Calculated properties

LiScNiSi [F-43m] by DFT (PBEsol) → formation energy -0.69 eV per atom
Sc2NAs [R-3m, No. 166] by RPA@r²SCAN → formation energy -1.52 eV per atom
TaTiW2Co8 intermetallic [P3m1, No. 156] by r2SCAN meta-GGA → formation energy 0.06 eV per atom
V5RuGa2 [P-4m2] by BEEF-vdW → formation energy -0.29 eV per atom
SnSe [R-3m] by r²SCAN+rVV10 → formation energy -0.42 eV per atom [measured: SnSe (Pnma): formation enthalpy = -88.7 kJ/mol (298.15 K)]
Ta2CAs2 [R-3m, No. 166] by vdW-DF3-opt2 → formation energy -0.37 eV per atom
Ca2LaFe2GaO8 [Pm, No. 6] by r²SCAN+U → formation energy -2.66 eV per atom
potassium copper gallium selenide K2CuGa3Se6 [C2/c, No. 15] by B3LYP → formation energy -0.98 eV per atom
HfTiNiRh intermetallic [F-43m, No. 216] by r2SCAN meta-GGA → formation energy -0.56 eV per atom
CaIrAu intermetallic [Imma, No. 74] by optPBE-vdW → formation energy -0.53 eV per atom
lanthanum gallium chromium sulfide La3GaCrS7 [P63, No. 173] by r2SCAN meta-GGA → formation energy -1.93 eV per atom
PdAuCu3 intermetallic [C2/c, No. 15] by SG4 (remark: doubtful: it includes the strain energy of another functional's geometry) → formation energy -0.10 eV per atom
strontium aluminum phosphide SrAl2P2 [P63/mmc, No. 194] by DFT-LDA → formation energy -0.79 eV per atom
Mo3S3Br [R-3, No. 148] by r²SCAN+rVV10 → formation energy -0.81 eV per atom
NiIr3Co4 intermetallic [C222, No. 21] by HSE06 hybrid DFT (remark: doubtful: the cell isn't fully relaxed) → formation energy -0.09 eV per atom
cesium rubidium tin sulfide CsRbSnS3 [C2/m, No. 12] by r²SCAN+rVV10 → formation energy -1.14 eV per atom
chromium gallium silicide Cr9Ga2Si [P42/mmc, No. 131] by r2SCAN meta-GGA → formation energy -0.01 eV per atom
In4Ga4As5Sb3 [Amm2, No. 38] by DFT-LDA (remark: doubtful: it includes the strain energy of another functional's geometry) → formation energy -0.15 eV per atom
Zr2GaAl2 intermetallic [Fdd2, No. 43] by r2SCAN meta-GGA → formation energy -0.61 eV per atom
zirconium dioxide [C2/m, No. 12] by r2SCAN meta-GGA → formation energy -3.58 eV per atom [measured: ZrO2 (monoclinic, P21/c): formation enthalpy = -263.1 kcal/mol (298 K)]
TlCrP2Se7 [C2, No. 5] by r²SCAN+rVV10 → formation energy -0.34 eV per atom
K11Bi5O12 [Cm] by r²SCAN+rVV10 → formation energy -1.48 eV per atom
MnP-type zirconium monotelluride by AM05 (remark: doubtful: it includes the strain energy of another functional's geometry) → formation energy -0.92 eV per atom
GdAl [Pbcm] by r2SCAN meta-GGA → formation energy -0.45 eV per atom
lanthanum gadolinium oxide La2GdO3 [P-3m1, No. 164] by r2SCAN meta-GGA → formation energy -3.06 eV per atom
titanium gallium carbide Ti2GaC [R-3m, No. 166] by DFT (PBEsol) → formation energy -0.79 eV per atom
sodium neodymium holmium selenide Na3NdHo2Se6 [C2/m, No. 12] by r²SCAN+rVV10 → formation energy -1.98 eV per atom
Zr3C2N [P4/nmm, No. 129] by r2SCAN meta-GGA → formation energy -1.34 eV per atom
niobium diboride [R-3m, No. 166] by HSE06 hybrid DFT (remark: doubtful: it includes the strain energy of another functional's geometry) → formation energy -0.74 eV per atom [measured: NbB2 (P6/mmm): formation enthalpy = -60 kcal/mol (298 K)]
Au4CuSi [Cmmm] by HSE06 hybrid DFT (remark: doubtful: it includes the strain energy of another functional's geometry) → formation energy 0.04 eV per atom
BaMg2AuZn intermetallic [I4mm, No. 107] by r²SCAN-L (remark: doubtful: it includes the strain energy of another functional's geometry) → formation energy -0.40 eV per atom
Ti2Ta intermetallic [P6/mmm, No. 191] by r²SCAN+rVV10 → formation energy 0.06 eV per atom